First-principles data

We ran r2SCAN+rVV10 on I$_{4}$O$_{10}$ in P$\bar{1}$ and found that its magnetic moment is 0.00 μB per atom.
We ran r²SCAN on Li$_{17}$Fe$_{6}$N$_{12}$ in I222 (remark: the magnetic order is undecided) and found that its largest atomic moment is 2.97 μB, its magnetisation is 0.00 T and its size of the spin polarisation at Fermi level is 21 %.